DFT results

r2SCAN+rVV10 predicts that rhombohedral Tl₃SrGa₃I₈ in R3̄m has a conventional cell volume (hexagonal axes) of 1818 Å³, a number of atoms in the cell of 45 and a volume per atom of 40.41 Å³.

rVV10 gives triclinic C₃H₅N₉ in P1̄ a volume of the unit cell (34 atoms) of 329.6 Å³.

GFN1-xTB (tight binding) predicts that CoNb6 in I4/mmm has a unit-cell volume of 240.8 Å³ and a number of formula units Z of 2.

DFT-PBEsol predicts that monoclinic CdPb₂Sn₃Te₅Se in Cm has a unit-cell volume of 729.5 Å³ and a number of atoms in the cell of 24.

DFT-r2SCAN predicts that BaPaIr2 in Pmmn has a conventional cell volume (8 atoms) of 206.1 Å³.

DFT-HSE06 gives tetragonal Al₄P₂BiAs in I4̄ a unit cell volume (Z = 2) of 375.0 Å³.

EAM (force field) gives monoclinic Co₂Pd₃Ni₄ in C2/m a unit cell volume (18 atoms) of 224.6 Å³.

mBEEF gives cubic TiAg₃Te₄ in P4̄3m a unit-cell volume of 267.5 Å³, a number of formula units Z of 1 and a volume per atom of 33.44 Å³.

r2SCAN+U gives monoclinic AlVO₃ in P2₁/m a cell volume of 108.0 Å³ and a number of atoms in the cell of 10.

r2SCAN+rVV10 predicts that rhombohedral CdGa₄As₄S in R3m has a unit cell volume (hexagonal axes) of 688.2 Å³, a number of formula units Z of 3 and a volume per atom of 22.94 Å³.

PET-OMat-S+D3(BJ) (machine-learned potential) gives hexagonal HgS in P6₃mc a cell volume V of 311.4 Å³ and a number of atoms in the cell of 12.

DFT-r2SCAN gives Sr4Cr3O7 in Immm a cell volume V of 394.0 Å³ and a number of atoms in the cell of 28.

MS0 gives rhombohedral Ge₅Si₃ in R3m a unit cell volume (hexagonal axes) of 515.8 Å³, a number of formula units Z of 3 and a volume per atom of 21.49 Å³.

r2SCAN+D3(BJ) gives monoclinic S in P2₁/c a unit cell volume (28 atoms) of 681.3 Å³.

r2SCAN+D4 gives cubic Laves phase LuAl₂ a unit cell volume of 452.9 Å³ and a number of atoms in the cell of 24.

SevenNet-0 (machine-learned potential) gives hexagonal Pd₆GeSi₂ in P6̄2m (remark: doubtful: it relaxed to a cell whose proportions differ from the given one's by over 8%) a volume of the unit cell of 134.6 Å³ and a number of formula units Z of 1.

Stillinger-Weber (force field) predicts that monoclinic Cd₆HgSeTe₆ in Cm has a cell volume of 923.5 Å³ and a number of atoms in the cell of 28.

DFT-r2SCAN gives triclinic Sb₃AsNb₄O₁₆ in P1 a unit-cell volume (Z = 1) of 337.4 Å³.

BLYP gives orthorhombic W₂Ta₂Si₃Ge in Pmm2 (remark: doubtful: it relaxed to a cell whose proportions differ from the given one's by over 8%) a volume of the conventional unit cell of 133.7 Å³ and a number of formula units Z of 1.

PET-OMat-S (machine-learned potential) gives scheelite-type RbTcO₄ in I4₁/a a unit-cell volume (24 atoms) of 478.7 Å³.

DFT-PBEsol gives orthorhombic HfZrNb₂O₈ in Amm2 a volume of the conventional unit cell of 254.5 Å³ and a number of formula units Z of 2.

DFT-r2SCAN predicts that tetragonal ordered Mg₀.₇₅Cd₀.₂₅O in I4/mmm has a unit cell volume of 166.7 Å³ and a number of atoms in the cell of 16.

DFT-HSE06 predicts that TiZr5N6 in P4/mmm has a cell volume of 138.2 Å³ and a number of atoms in the cell of 12.

PET-OMat-S (machine-learned potential) predicts that tetragonal Ru₄Ir₄Co in I4/mmm has a unit cell volume (Z = 2) of 248.0 Å³.